Calculated properties

r²SCAN+D3 gives dimorphite (tetraarsenic trisulfide) (Pnma, orthorhombic) a cell volume of 741.7 Å³, a number of atoms in the cell of 28 and a volume per atom of 26.49 Å³.

HSE06 predicts that InGaBAlSb4 (Pm, monoclinic) has a cell volume V (8 atoms) of 219.8 Å³.

revPBE gives PbHgO2 (Pmma, orthorhombic) (remark: doubtful: it relaxed to a cell whose proportions differ from the given one's by over 8%) a unit cell volume of 135.7 Å³, a number of atoms in the cell of 8 and a volume per atom of 16.96 Å³.

r2SCAN gives CsRbGa2As2O7 (Imm2) a conventional cell volume of 494.8 Å³ and a number of formula units Z of 2.